Simulation summary

According to DFT-r2SCAN, CuCo2Ti (Fm-3m, cubic) has a Co–Cu nearest-neighbor distance of 2.51 Å and a Ti–Co nearest-neighbor distance of 2.51 Å. At the r2SCAN+rVV10 level, BaSb3 (C2/m, monoclinic) shows a C44 of 15.1 GPa, a C55 of 24.5 GPa, a C66 of 27.1 GPa, a C15 of 4.2 GPa, a C25 of -2.1 GPa and a C35 of 2.9 GPa. According to r2SCAN+rVV10, SnMnTe2 (R-3m, rhombohedral) has a principal EFG component V_zz at the Te site of 5.02 ×10²¹ V/m² and an EFG asymmetry parameter η at the Te site of 0.00. At the DFT-r2SCAN level, Bi2Pt6As (C2/m, monoclinic) shows a per-atom electron population of the occupied Pt(5d) states of 9.0, a centroid of the occupied Pt 5d PDOS (E_F = 0) of -3.34 eV, a per-atom electron population of the occupied Bi(6s) states of 1.9, a centroid of the occupied Bi 6s PDOS (E_F = 0) of -10.79 eV, a per-atom electron population of the occupied Bi(6p) states of 2.8 and a centroid of the occupied Bi 6p PDOS (E_F = 0) of -4.34 eV. At the r2SCAN+rVV10 level, PdKRb2O2 (Pnnm, orthorhombic) shows an electron effective mass m_e* along the a direction of 19 mₑ and an effective electron mass in the c direction of 30 mₑ. According to DD-RSH-CAM, Al on Mg's site in AgMgGaSe3 (Cm) has a charge-state transition level (1+/0) referenced to the VBM of 1.83 eV and a charge-state transition level (1+/0) under the CBM of 0.03 eV. At the r2SCAN+U level, Ni2GeO4 (Fd-3m) shows an average spin moment m_s per Ni site including the moments it induces of 2 Bohr magnetons. According to DFT-r2SCAN, MoErO4Cl (C2/m, monoclinic) has an Er-projected mean phonon frequency of 124 cm⁻¹, a Mo-projected mean phonon frequency of 306 cm⁻¹, an O-projected mean phonon frequency of 435 cm⁻¹ and a Cl-projected mean phonon frequency of 169 cm⁻¹. At the r2SCAN+U with independent particles and r2SCAN+U's gap, at long wavelengths level, V2Ti2BeMgO8 (P21, monoclinic) shows an IPA birefringence Δn(0) in the static limit of 0.625 and a n(0) (IPA) of 2.64. According to DFT-HSE06, Nb3SbP6O24 (Pc, monoclinic) has a computed smallest valence-to-conduction band separation at the same k-point of 2.96 eV, a computed E_g (with SOC) of 2.89 eV and a computed direct band gap with SOC of 2.95 eV. At the r2SCAN+U level, IrNi2CuO6 (P1, triclinic) shows an average Bader volume of Cu of 9.0 Å3, an average Bader volume of Ni of 8.5 Å3, an average Bader volume of Ir of 10.8 Å3 and an average Bader volume of O of 10.8 Å3. According to r2SCAN with HSE06 band edges, the point defect In(Sc) in InSc3S6 (R3, rhombohedral) (3a position with (x, y, z) = (0, 0, 0)) (remark: further charges may be stable) has a PL band width W(300 K) for electron capture by the +4 state of 0.56 eV. At the DFT-r2SCAN level, Zn3Pd8P2 (Cmmm, orthorhombic) shows a density of states at the Fermi level of 0.23 per eV per atom. At the DFT-r2SCAN level, Y2AlS (Cmcm) shows a principal EFG component V_zz at the Al site of 0.31 ×10²¹ V/m², an EFG asymmetry parameter η at the Al site of 0.22, a size of the Al NMR quadrupolar coupling C_Q of 1.11 MHz, a highest ν_NQR(Al) of 0.329 MHz, a principal EFG component V_zz at the S site of -3.34 ×10²¹ V/m² and an EFG asymmetry parameter η at the S site of 0.17. According to HSE06 with independent particles, at long wavelengths, ordered Mg0.5Cd0.5O (R-3m, rhombohedral) has a zero-frequency IPA birefringence from the HSE06 band structure of 0.069 and an independent-particle refractive index n(λ → ∞) from the HSE06 band structure of 1.94. According to DFT-r2SCAN, niobium oxide phosphate (P4/n, tetragonal) (temperature: 600 K) has a phonon frequency at which cumulative κ_lat reaches 50% of the total of 99 cm⁻¹ and a phonon frequency at which cumulative κ_lat reaches 90% of the total of 789 cm⁻¹. At the DFT-PBEsol level, the (110) NaFr2AsBr6 surface (Fm-3m, cubic) (slab thickness = 7.8 Å) shows a specific surface energy of 0.13 J/m^2. At the DFT-r2SCAN level, Hf2ZrTi3N6 (C2/m) shows a ħω_p of 6.50 eV, an RMS Fermi velocity of 6.69 ×10⁵ m/s, a resistivity–mean free path product (ρλ) of 8.15 ×10⁻¹⁶ Ω m², a minimum plasma frequency of 6.21 eV, an ω_p,max of 6.68 eV and a ρλ product along the best axis of 7.79 ×10⁻¹⁶ Ω m². At the DFT-r2SCAN level, cubic titanium disulphide shows a ratio of absorption cross-section to particle volume for a small sphere suspended in water at wavelengths of 400 to 700 nm of 16 μm²/μm³ and a ratio of absorption cross-section to particle volume for a small sphere suspended in water at wavelengths of 700 to 1350 nm of 3.7 μm²/μm³. At the DFT-r2SCAN level, W2YCsO8 (P-3m1, trigonal) shows an E_form of -2.74 eV per atom. At the DFT-HSE06 level, (NH4)2Mg3(HPO4)4·8H2O (P-1, triclinic) shows a computed smallest valence-to-conduction band separation at the same k-point of 7.14 eV and a computed E_g (with SOC) of 7.13 eV. At the DFT-r2SCAN level, Al4PtPdY2 (Amm2, orthorhombic) shows an yttrium 4d density of states at the Fermi energy per eV per yttrium atom of 0.61, a palladium 4d density of states at the Fermi energy per eV per palladium atom of 0.10, a platinum 5d density of states at the Fermi energy per eV per platinum atom of 0.13 and an aluminum 3p density of states at the Fermi energy per eV per aluminum atom of 0.26. At the r2SCAN+U level, Ba2MgFe2B2P4O18 (P1) shows an E_form of -2.65 eV per atom. According to DFT-r2SCAN, HfFeCoSn (F-43m) has a Fe–Sn nearest-neighbor distance of 2.70 Å, a Hf–Co nearest-neighbor distance of 2.70 Å and a Hf–Fe nearest-neighbor distance of 2.70 Å.